Calculated properties

## hexagonal TcOs (P$\bar{6}$m2, No. 187)
r²SCAN results
product of resistivity and electron mean free path along the least favourable axis: 6.19 ×10⁻¹⁶ Ω m²